crystal	symmetry	system	method	remark	result
Au1 Cl6 Fr2 Tl1	Fm-3m, No. 225	-	r2SCAN+rVV10	-	density of states at the Fermi level 0.27 per eV per atom
Cu1 Ge2 Rh1	Pmc21, No. 26	-	r2SCAN	-	optical absorption per unit volume of a small spherical particle in water between 400 and 700 nm 13 μm²/μm³; optical absorption per unit volume of a small spherical particle in water between 700 and 1350 nm 4.8 μm²/μm³
K2Ce2CoO6	C2/m	-	r2SCAN+U	-	Curie-Weiss temperature θCW -0.95 K
cubic Rb2KHoF6	-	-	r2SCAN	4f levels left out	calculated minimum direct energy gap 7.02 eV
Ag1 H1 O6 V2	C2/c, No. 15	-	r2SCAN	-	electron band mass 4.70 m₀
3R-niobium disulfide	-	+3% [11-20]/[0001] shear strain	r2SCAN+D3(BJ)	-	lowest ω_opt(Γ) (< 0 if imaginary) 217.8 cm⁻¹
Ir2NiGe	Fmmm	-	r2SCAN	-	imaginary dielectric function ε2 (interband only) at 3 eV 25; imaginary dielectric function ε2 (interband only) at 5 eV 8.8
Ca1 La5 S8	I-4, No. 82	-	LDA	doubtful: it includes the strain energy of another functional's geometry	E_form -2.3 eV/atom
O5 Si1 Sn1 Zn1	Pnma, No. 62	-	r2SCAN+rVV10	-	V/N 12 Å³/atom
Mg6Ni3Fe2O12	C2	transition: Curie	HSE06 fit to orders	-	Curie temperature TC in the mean-field approximation (energy-mapping method, HSE06) 260 K; Weiss temperature θ from exchange constants fitted to HSE06 spin-configuration energies -7 K
As4 Ca1 Mg5	P-3m1, No. 164	-	r2SCAN	-	a-axis lattice constant 4.301 Å; c 13.85 Å; ρ 3.452 g cm⁻³; mean NN distance 2.694 Å
MgAgAs-type ScAuSn	-	-	HSE06	-	clamped-ion dielectric permittivity ε(∞) 17.1; RI 4.14; optical birefringence 0.000; reflectance in the transparent region below the gap 0.373; electronic polarisability 13.6 Å³ per formula unit